MS-B86bl gives Zr$_{2}$TaSi$_{2}$ (P4/mbm, No. 127) a unit cell volume (Z = 2) of 175.8 Å³.
vdW-DF2 predicts that the rubidium lithium oxide RbLi5O6 (Imm2) has a unit cell volume of 290.5 Å³, a number of atoms in the cell of 24 and a volume per atom of 12.10 Å³.
r2SCAN+rVV10 gives ordered PbBr$_{0.5}$Cl$_{1.5}$ (Pn-3m, No. 224) a unit cell volume of 351.5 Å³, a number of atoms in the cell of 12 and a volume per atom of 29.29 Å³.
GGA-PBEsol gives AuBiIn (F-43m, No. 216) a unit cell volume of 311.9 Å³ and a number of atoms in the cell of 12.
r²SCAN gives MgTi (R-3m) a unit cell volume (hexagonal axes, Z = 3) of 114.2 Å³.
LDA predicts that MoAsBr (P-6m2, No. 187) has a unit cell volume of 112.0 Å³ and a number of atoms in the cell of 6.
GGA-PBEsol gives Zr$_{3}$Pt$_{2}$RhZn$_{3}$ (P-62m, No. 189) a unit cell volume (Z = 1) of 150.4 Å³.
r2SCAN+rVV10 predicts that Li$_{2}$TeCl$_{6}$ (P-31m, No. 162) has a unit cell volume of 198.1 Å³ and a number of atoms in the cell of 9.